Simulation summary

We ran r2SCAN on CuAg$_{2}$BrCl$_{3}$ in R$\bar{3}$m and found that its conventional cell volume (hexagonal axes) is 962.2 Å³ and its number of formula units Z is 6.

When AlZn$_{2}$AgSe$_{4}$ in I$\bar{4}$ is calculated with HSE06+D3, the conventional cell volume is 366.6 Å³ and the number of formula units Z is 2.

When Ta3PdCu in I4mm is calculated with r2SCAN, the conventional cell volume is 161.0 Å³ and the number of formula units Z is 2.

When ferroelectric orthorhombic HfO$_{2}$ is calculated with r2SCAN, the conventional cell volume is 131.7 Å³ and the number of atoms in the cell is 12.

When Ni$_{5}$Pd$_{2}$CoSi$_{8}$ in Pm is calculated with GFN1-xTB (tight binding) (remark: doubtful: it relaxed to a cell whose proportions differ from the given one's by over 8%), the conventional cell volume (16 atoms) is 225.1 Å³.

When Fe6PtPd in P4/mmm is calculated with EAM (force field), the conventional cell volume (Z = 1) is 98.43 Å³.

When Al$_{12}$Hf$_{3}$Sc in P4mm is calculated with r2SCAN, the conventional cell volume is 271.4 Å³ and the number of atoms in the cell is 16.

When La$_{2}$Sb$_{3}$Te in P$\bar{4}$m2 is calculated with r²SCAN+rVV10, the conventional cell volume is 185.9 Å³ and the number of formula units Z is 1.

We ran HSE06 on GeSi3 in Cmme and found that its conventional cell volume is 351.0 Å³, its number of atoms in the cell is 16 and its volume per atom is 21.94 Å³.

When BSeS in P-1 is calculated with r²SCAN+D3(BJ), the conventional cell volume (6 atoms) is 136.5 Å³ and the volume per atom is 22.76 Å³.

When ZnPbTe$_{2}$ in P3m1 is calculated with rVV10, the conventional cell volume (Z = 2) is 285.2 Å³.

We ran SCAN on SnSi$_{5}$ in P3m1 and found that its conventional cell volume is 133.0 Å³ and its number of formula units Z is 1.

When Mg2Cu3Ge in P63/mmc is calculated with r2SCAN, the conventional cell volume is 173.8 Å³ and the number of formula units Z is 2.

We ran r2SCAN on AlZr$_{3}$N in Pm$\bar{3}$m and found that its conventional cell volume is 88.45 Å³ and its number of formula units Z is 1.

When Cd$_{3}$MgSeTe$_{3}$ in Pmm2 is calculated with PET-MAD-S 1.6 (machine-learned potential), the conventional cell volume is 263.8 Å³, the number of atoms in the cell is 8 and the volume per atom is 32.98 Å³.

We ran PBE on PtNiGeSi in P4mm and found that its conventional cell volume (Z = 1) is 56.78 Å³ and its volume per atom is 14.19 Å³.